Simulation summary

1. rhombohedral CoAl3O6 in R3: r²SCAN+U (remark: signs depend on the cell's orientation) e11 coefficient -0.10 C/m², e14 coefficient -0.01 C/m², e15 coefficient 0.22 C/m², e22 coefficient 0.11 C/m², e31 coefficient 0.25 C/m², e33 coefficient -0.06 C/m²